{"compound": "Al5Ga3As8", "space_group": "Pmm2", "method": "SevenNet-l3i5 (machine-learned potential)", "conventional cell volume [Å³]": 380.0, "number of formula units Z": 1}
{"compound": "Mo3SCl7", "space_group": "Cm", "method": "r²SCAN+U+rVV10", "cell volume [Å³]": 520.1, "number of atoms in the cell": 22}
{"compound": "anatase-type ZrO2", "space_group": "I41/amd", "method": "rigid-ion Morse (force field)", "cell volume [Å³]": 171.0, "number of atoms in the cell": 12}
{"compound": "K2GeI6", "space_group": "I4/m", "method": "MS-B86bl", "volume of the conventional unit cell [Å³]": 815.8, "number of formula units Z": 2, "volume per atom [Å³]": 45.32}